DFT results

Task: estimate the PBEsol result for a film, in (010) orientation, of Ag2 F4 Pd1 (~9 Å thick, indexed on the ordered crystal's axes, outermost F replaced by Cl).
Answer: VBM depth below vacuum 5.81 eV

Q: What does r2SCAN+rVV10 give for C10H10CuN2O6P2 (space group P-1)?
A: The site-resolved magnetic moment (Cu) is 0.68 μ_B.

Task: estimate the r2SCAN result for B2 Ni2 Sr1 (space group Cmcm).
Answer: ρλ figure of merit along the worst transport axis 124 ×10⁻¹⁶ Ω m²

Q: What does r2SCAN+rVV10 shifted to the HSE06 gap give for Cd1 Hg2 Mg1 Se4 (space group I-42m)?
A: The long-wavelength index of refraction is 2.68, the electronic contribution to the dielectric constant is 7.17, the index of refraction at 589 nm is 2.85, the birefringence Δn at long wavelengths is 0.027, the birefringence value (Δn) at λ = 589 nm is 0.005 and the direct optical absorption onset E_onset at 1 μm⁻¹ is 1.17 eV.